DFT results

formula & space group & theory & result \\
\hline
Cs$_{2}$CuPdI$_{5}$ & Pmm2, #25 & r2SCAN+rVV10 & D$_{calc}$ 5.18 g/cc; energy relative to competing phases 30 meV atom⁻¹; cohesive energy E$_{c}$ 2.84 eV per atom \\
ordered K$_{0.5}$Na$_{0.5}$C & P2$_{1}$3, #198 & r2SCAN & D$_{calc}$ 1.59 g/cc; energy relative to competing phases 226 meV atom⁻¹; cohesive energy E$_{c}$ 4.09 eV per atom \\
MgTiIr$_{2}$ & Fm$\bar{3}$m, #225 & LDA & D$_{calc}$ 13.50 g/cc; N(E$_{F}$) 0.02 per eV per atom \\
CaLaH$_{4}$F & R3m, #160 & r2SCAN & D$_{calc}$ 3.74 g/cc; cohesive energy E$_{c}$ 3.65 eV per atom \\